Calculated properties

Compound  Symmetry  Method  Result
Bi₄As₂S₃  P3̄m1  rVV10  unit-cell volume (9 atoms) 247.6 Å³
InAlSbAs  R3m  DFT (PBEsol)  unit-cell volume (hexagonal axes) 686.0 Å³; number of atoms in the cell 24
CoAl₂F₉  P3̄m1  r2SCAN meta-GGA  unit-cell volume 148.1 Å³; number of formula units Z 1
SrSc₄O₆  Cmcm  r²SCANh  unit-cell volume 526.7 Å³; number of atoms in the cell 44
SrAgSb2  Pnma  r²SCAN+rVV10  unit-cell volume (Z = 4) 446.2 Å³
PbCd6O8  Fm-3m  r2SCAN meta-GGA  unit-cell volume (Z = 4) 836.4 Å³
In₂CN₂O₂  P6₃/mmc  DFT (PBEsol)  unit-cell volume (14 atoms) 174.8 Å³
CoBr₃  C2/m  r²SCAN+rVV10  unit-cell volume 386.0 Å³; number of formula units Z 4; volume per atom 24.12 Å³
LiNbF6  R-3  optB86b-vdW  unit-cell volume (hexagonal axes) 587.0 Å³; number of formula units Z 6
Li₂BaCaSb₂  P3̄m1  DFT (PBEsol)  unit-cell volume (6 atoms) 162.0 Å³
CuPt4Se8  F-43m  r2SCAN meta-GGA  unit-cell volume (Z = 4) 1142 Å³; volume per atom 21.96 Å³
Ta₂NbP₃  Amm2  DFT (PBEsol)  unit-cell volume (12 atoms) 186.1 Å³; volume per atom 15.51 Å³